When Ti6MnP2 (space group P-62m) is calculated with r2SCAN, the plasma frequency is 2.59 eV, the rms Fermi velocity is 2.73 ×10⁵ m/s, the resistivity times mean free path is 21.7 ×10⁻¹⁶ Ω m², the lowest plasma frequency is 1.87 eV, the highest plasma frequency is 3.62 eV and the resistivity times mean free path along best axis is 11.5 ×10⁻¹⁶ Ω m².

When LaAg2 (space group Imma) is calculated with r2SCAN, the bulk modulus is 62 GPa.

We ran r2SCAN on ytterbium(III) sulfide (space group R-3c) and found that its colour CIELAB (L*) is 41, its colour CIELAB (a*) is 0.00, its colour CIELAB (b*) is -5 and its colour CIELAB (C*) is 5.

We ran r2SCAN+rVV10 on Sr2MgBiSb (space group Cmc21) and found that its highest phonon frequency is 265 cm-1, its highest longitudinal phonon frequency at gamma is 257 cm-1, its mean phonon frequency is 116 cm-1, its Debye temperature of the mean phonon frequency is 223 K, its widest phonon gap is 23 cm-1 and its zero point energy is 21.7 meV/atom.